Simulation summary

| formula | space group | system | functional | result |
|---|---|---|---|---|
| orthorhombic HfMn2Cu2Zn | Imm2 | - | PBEsol+SOC | N(E) within ~0.4 eV of EF 0.848 states/eV per atom |
| orthorhombic Ca4NiCo3 | Pmm2 | - | PBEsol | N(E) within ~0.4 eV of EF 1.014 states/eV per atom; near-EF spin polarization -41.26 %; maximum atom-resolved spin moment 0.936 μ_B |
| monoclinic Cr3W6Re2 | C2/m | - | PBEsol | N(E) within ~0.4 eV of EF 0.865 states/eV per atom; Hill-averaged shear modulus GH 137.5 GPa; VRH Young's modulus 360.3 GPa; Poisson's ratio (Hill) 0.310; longitudinal wave velocity of the polycrystalline aggregate 5.411 km s⁻¹; shear sound speed (polycrystalline) 2.836 km s⁻¹ |
| tetragonal Pt5NiAs | P4/mmm | - | PBEsol | N(E) within ~0.4 eV of EF 1.061 states/eV per atom; maximum atom-resolved spin moment 0.756 μ_B; mL (most magnetic element) -0.003 μ_B |
| orthorhombic TaCoCu2 | Pmmn | - | r²SCAN | N(E) within ~0.4 eV of EF 0.487 states/eV per atom |
| orthorhombic Zr2PtCo3Si2Ge2 | Pmm2 | 1 + 1 superlattice | HISS | N(E) within ~0.4 eV of EF 0.285 states/eV per atom |
| orthorhombic Sc4CdGa11 | Amm2 | close pair | PBEsol | N(E) within ~0.4 eV of EF 0.344 states/eV per atom; E_int of the pair (< 0 for attraction) -0.011 eV |
| tetragonal YbPtPb2 | P4/mmm | - | rVV10+SOC | N(E) within ~0.4 eV of EF 2.530 states/eV per atom; Hill-averaged shear modulus GH 18.35 GPa; VRH Young's modulus 50.21 GPa; stiffness matrix element C11 86.34 GPa; stiffness matrix element C12 68.71 GPa; stiffness matrix element C13 50.21 GPa |